First-principles data

AuIn8 (I4/mmm)
functional: r2SCAN
cell volume V (18 atoms): 445.7 Å³